DFT results

Formula  Space group  Functional  Result
Mg3Sb2  P-3m1  r²SCAN+rVV10  unit cell volume 129.6 Å³; number of atoms in the cell 5; volume per atom 25.92 Å³
In5Cl2Br3  C2/m  GGA-PBEsol  cell volume 654.5 Å³; number of formula units Z 2
orthorhombic Ni<sub>2</sub>Pt<sub>3</sub>CoFe<sub>2</sub>  Fmm2  GGA-PBEsol  cell volume (32 atoms) 403.9 Å³
hexagonal Pt<sub>2</sub>LaSrSi<sub>2</sub>  P-6m2  r²SCAN  volume of the unit cell (6 atoms) 136.8 Å³